| compound | symmetry | case | method | result |
|---|---|---|---|---|
| CuAl2-type dichromium boride | - | ε_[001] = +2%, uniaxial | revTPSS | density of states within about 0.2 eV of the Fermi level 0.813 states/eV per atom; energy relative to the unstrained cell 4.553 meV/atom; uniaxial stress, positive in tension 8.033 GPa |
| Ba3TmRu2O9 | P63/mmc | - | r2SCAN and HSE06 | highest polar longitudinal frequency 730 cm-1 |